Simulation summary

According to PBE, In2PtLi2 (Pn-3m) has a conventional cell volume (Z = 2) of 228.2 Å³ and a volume per atom of 22.82 Å³.

At the PET-MAD-S 1.6 (machine-learned potential) level, AlIn2P2As (Cm) shows a volume of the unit cell of 295.8 Å³ and a number of atoms in the cell of 12.

At the optB88-vdW level, ZnGeSbP (I212121) shows a unit cell volume (16 atoms) of 404.1 Å³.

At the r2SCAN+rVV10 level, CdHg4Te5 (P21) shows a volume of the conventional unit cell of 1499 Å³ and a number of formula units Z of 4.